Simulation summary

formula & symmetry & system & functional & result \\
\hline
Sr$_{2}$Zn$_{2}$As$_{3}$ & C2/m & at 300 kelvin & DFT (r2SCAN) & third-order anharmonic force in classically sampled thermal configurations as a percent of the harmonic force 22; percentage contribution of four-phonon processes to the scattering of heat-carrying phonons 6; 100 × κ$_{C}$/(κ$_{P}$ + κ$_{C}$) 10 \\
BPS4 & I222 & at 600 K & r2SCAN+rVV10 & third-order anharmonic force in classically sampled thermal configurations as a percent of the harmonic force 21; percentage contribution of four-phonon processes to the scattering of heat-carrying phonons 30; 100 × κ$_{C}$/(κ$_{P}$ + κ$_{C}$) 4 \\
NaYS$_{2}$ & R$\bar{3}$m & at 600 kelvin & DFT (r2SCAN) & third-order anharmonic force in classically sampled thermal configurations as a percent of the harmonic force 28; percentage contribution of four-phonon processes to the scattering of heat-carrying phonons 19; 100 × κ$_{C}$/(κ$_{P}$ + κ$_{C}$) 7 \\
wurtzite GaAs & - & at 300 kelvin & DFT (r2SCAN) & third-order anharmonic force in classically sampled thermal configurations as a percent of the harmonic force 16; percentage contribution of four-phonon processes to the scattering of heat-carrying phonons 10; 100 × κ$_{C}$/(κ$_{P}$ + κ$_{C}$) 0.00 \\
ordered NiGe$_{0.25}$Si$_{0.75}$ & P2$_{1}$/m & at 300 kelvin & DFT (r2SCAN) & third-order anharmonic force in classically sampled thermal configurations as a percent of the harmonic force 18; percentage contribution of four-phonon processes to the scattering of heat-carrying phonons 3; 100 × κ$_{C}$/(κ$_{P}$ + κ$_{C}$) 4 \\
La$_{2}$MnZrS$_{6}$ & P2$_{1}$/c & at 300 kelvin & DFT (r2SCAN) & third-order anharmonic force in classically sampled thermal configurations as a percent of the harmonic force 18; percentage contribution of four-phonon processes to the scattering of heat-carrying phonons 9; 100 × κ$_{C}$/(κ$_{P}$ + κ$_{C}$) 18 \\
Y3InO6 & R-3 & at 300 K & DFT (r2SCAN) & third-order anharmonic force in classically sampled thermal configurations as a percent of the harmonic force 15; percentage contribution of four-phonon processes to the scattering of heat-carrying phonons 2; 100 × κ$_{C}$/(κ$_{P}$ + κ$_{C}$) 4 \\
TeO$_{3}$ & R$\bar{3}$c & at 600 kelvin & DFT (r2SCAN) & third-order anharmonic force in classically sampled thermal configurations as a percent of the harmonic force 18; percentage contribution of four-phonon processes to the scattering of heat-carrying phonons 5; 100 × κ$_{C}$/(κ$_{P}$ + κ$_{C}$) 2 \\
K$_{2}$O$_{2}$ & Cmce & at 300 kelvin & DFT (r2SCAN) & third-order anharmonic force in classically sampled thermal configurations as a percent of the harmonic force 28; percentage contribution of four-phonon processes to the scattering of heat-carrying phonons 12; 100 × κ$_{C}$/(κ$_{P}$ + κ$_{C}$) 8 \\
PbCuAsO$_{4}$ & P$\bar{1}$ & at 300 kelvin & DFT (r2SCAN) & third-order anharmonic force in classically sampled thermal configurations as a percent of the harmonic force 17; percentage contribution of four-phonon processes to the scattering of heat-carrying phonons 14; 100 × κ$_{C}$/(κ$_{P}$ + κ$_{C}$) 10 \\
BaIn$_{2}$Se$_{4}$ & I422 & at 600 kelvin & r2SCAN+rVV10 & third-order anharmonic force in classically sampled thermal configurations as a percent of the harmonic force 29; percentage contribution of four-phonon processes to the scattering of heat-carrying phonons 17; 100 × κ$_{C}$/(κ$_{P}$ + κ$_{C}$) 13 \\
BaMn(PO4)2 & C2/m & at 300 K & r2SCAN+U & third-order anharmonic force in classically sampled thermal configurations as a percent of the harmonic force 13; percentage contribution of four-phonon processes to the scattering of heat-carrying phonons 15; 100 × κ$_{C}$/(κ$_{P}$ + κ$_{C}$) 8 \\
Sn$_{5}$Se$_{7}$ & C2/m & at 300 kelvin & r2SCAN+rVV10 & third-order anharmonic force in classically sampled thermal configurations as a percent of the harmonic force 22; percentage contribution of four-phonon processes to the scattering of heat-carrying phonons 11; 100 × κ$_{C}$/(κ$_{P}$ + κ$_{C}$) 17 \\
CaYBiSe$_{4}$ & P2/m & at 600 kelvin & r2SCAN+rVV10 & third-order anharmonic force in classically sampled thermal configurations as a percent of the harmonic force 27; percentage contribution of four-phonon processes to the scattering of heat-carrying phonons 14; 100 × κ$_{C}$/(κ$_{P}$ + κ$_{C}$) 12 \\
La$_{4}$SiO$_{8}$ & Pnma & at 600 kelvin & DFT (r2SCAN) & third-order anharmonic force in classically sampled thermal configurations as a percent of the harmonic force 21; percentage contribution of four-phonon processes to the scattering of heat-carrying phonons 13; 100 × κ$_{C}$/(κ$_{P}$ + κ$_{C}$) 42 \\
ordered MgSn$_{0.5}$Si$_{0.5}$P$_{2}$ & I$\bar{4}$ & at 300 kelvin & DFT (r2SCAN) & third-order anharmonic force in classically sampled thermal configurations as a percent of the harmonic force 17; percentage contribution of four-phonon processes to the scattering of heat-carrying phonons 6; 100 × κ$_{C}$/(κ$_{P}$ + κ$_{C}$) 1 \\
monticellite (CaMgSiO4) & Pnma & at 600 K & DFT (r2SCAN) & third-order anharmonic force in classically sampled thermal configurations as a percent of the harmonic force 20; percentage contribution of four-phonon processes to the scattering of heat-carrying phonons 10; 100 × κ$_{C}$/(κ$_{P}$ + κ$_{C}$) 18 \\
ZnCr$_{5}$Se$_{8}$ & F$\bar{4}$3m & at 600 kelvin & DFT (r2SCAN) & third-order anharmonic force in classically sampled thermal configurations as a percent of the harmonic force 27; percentage contribution of four-phonon processes to the scattering of heat-carrying phonons 10; 100 × κ$_{C}$/(κ$_{P}$ + κ$_{C}$) 10 \\
VOCl & Pmmn & at 300 K & r2SCAN+U+rVV10 & third-order anharmonic force in classically sampled thermal configurations as a percent of the harmonic force 16; percentage contribution of four-phonon processes to the scattering of heat-carrying phonons 21; 100 × κ$_{C}$/(κ$_{P}$ + κ$_{C}$) 1 \\
BaGe$_{2}$O$_{5}$ & Cmce & at 300 kelvin & DFT (r2SCAN) & third-order anharmonic force in classically sampled thermal configurations as a percent of the harmonic force 14; percentage contribution of four-phonon processes to the scattering of heat-carrying phonons 5; 100 × κ$_{C}$/(κ$_{P}$ + κ$_{C}$) 7 \\
La$_{2}$Pd$_{2}$AsPO$_{2}$ & P4mm & at 300 kelvin & DFT (r2SCAN) & third-order anharmonic force in classically sampled thermal configurations as a percent of the harmonic force 21; percentage contribution of four-phonon processes to the scattering of heat-carrying phonons 17; 100 × κ$_{C}$/(κ$_{P}$ + κ$_{C}$) 4 \\
CaV(CO$_{3}$)$_{2}$ & R$\bar{3}$ & at 300 kelvin & r2SCAN+U & third-order anharmonic force in classically sampled thermal configurations as a percent of the harmonic force 13; percentage contribution of four-phonon processes to the scattering of heat-carrying phonons 14; 100 × κ$_{C}$/(κ$_{P}$ + κ$_{C}$) 5 \\
ErCrTeO$_{6}$ & P$\bar{3}$1c & at 300 kelvin & r2SCAN+U & third-order anharmonic force in classically sampled thermal configurations as a percent of the harmonic force 13; percentage contribution of four-phonon processes to the scattering of heat-carrying phonons 4; 100 × κ$_{C}$/(κ$_{P}$ + κ$_{C}$) 2 \\
IrBr$_{3}$ & C2/m & at 300 kelvin & r2SCAN+rVV10 & third-order anharmonic force in classically sampled thermal configurations as a percent of the harmonic force 16; percentage contribution of four-phonon processes to the scattering of heat-carrying phonons 7; 100 × κ$_{C}$/(κ$_{P}$ + κ$_{C}$) 1 \\
SnVO4 & Cmmm & at 300 K & r2SCAN+U & third-order anharmonic force in classically sampled thermal configurations as a percent of the harmonic force 13; percentage contribution of four-phonon processes to the scattering of heat-carrying phonons 6; 100 × κ$_{C}$/(κ$_{P}$ + κ$_{C}$) 2 \\
tephroite (Mn$_{2}$SiO$_{4}$) & - & at 600 kelvin & r2SCAN+U & third-order anharmonic force in classically sampled thermal configurations as a percent of the harmonic force 20; percentage contribution of four-phonon processes to the scattering of heat-carrying phonons 16; 100 × κ$_{C}$/(κ$_{P}$ + κ$_{C}$) 30 \\
ordered Mg$_{0.5}$Zn$_{0.5}$S & Pmn2$_{1}$ & at 300 kelvin & DFT (r2SCAN) & third-order anharmonic force in classically sampled thermal configurations as a percent of the harmonic force 21; percentage contribution of four-phonon processes to the scattering of heat-carrying phonons 10; 100 × κ$_{C}$/(κ$_{P}$ + κ$_{C}$) 1 \\
Ca$_{3}$Ga$_{2}$N$_{4}$ & C2/m & at 300 kelvin & DFT (r2SCAN) & third-order anharmonic force in classically sampled thermal configurations as a percent of the harmonic force 17; percentage contribution of four-phonon processes to the scattering of heat-carrying phonons 4; 100 × κ$_{C}$/(κ$_{P}$ + κ$_{C}$) 3 \\
CrCl$_{3}$ & C2/m & at 600 kelvin & r2SCAN+U+rVV10 & third-order anharmonic force in classically sampled thermal configurations as a percent of the harmonic force 23; percentage contribution of four-phonon processes to the scattering of heat-carrying phonons 14; 100 × κ$_{C}$/(κ$_{P}$ + κ$_{C}$) 5 \\
Ni$_{2}$FeRhO$_{6}$ & R3 & at 300 kelvin & r2SCAN+U & third-order anharmonic force in classically sampled thermal configurations as a percent of the harmonic force 16; percentage contribution of four-phonon processes to the scattering of heat-carrying phonons 3; 100 × κ$_{C}$/(κ$_{P}$ + κ$_{C}$) 2 \\
CaNb$_{2}$O$_{6}$ & C2/m & at 300 kelvin & DFT (r2SCAN) & third-order anharmonic force in classically sampled thermal configurations as a percent of the harmonic force 14; percentage contribution of four-phonon processes to the scattering of heat-carrying phonons 6; 100 × κ$_{C}$/(κ$_{P}$ + κ$_{C}$) 5 \\
Zn$_{4}$MnS$_{5}$ & P3m1 & at 300 kelvin & DFT (r2SCAN) & third-order anharmonic force in classically sampled thermal configurations as a percent of the harmonic force 21; percentage contribution of four-phonon processes to the scattering of heat-carrying phonons 28 \\